Task: estimate the hybrid DFT (HSE06) result for CaSc2O4 (space group Pnma) (+3.6% shear strain between [100] and [010]).
Answer: calculated minimum direct energy gap 5.218 eV

Task: estimate the hybrid DFT (HSE06) result for rhombohedral Al1 Ga5 In1 P7 (space group No. 160) (lattice fixed to that of InGa₅AlAs₇).
Answer: calculated minimum direct energy gap 1.459 eV

Task: estimate the SOGGA11-X result for triclinic Br2 Pd1 S6 (space group No. 2) (+0.5% [001] uniaxial strain).
Answer: calculated minimum direct energy gap 4.024 eV

Q: What does r2SCAN+rVV10 give for ZrTiSe4 (space group C2/m) (remark: doubtful: the gap is so narrow that the bands may be crossed or inverted)?
A: The calculated minimum direct energy gap is 0.068 eV.